Calculated properties

Formula, Symmetry, Functional, Remark, Extinction coefficient κ (λ = 193 nm)
LaAlTa₂O₈, P2, DFT-PBEsol, doubtful, 1.183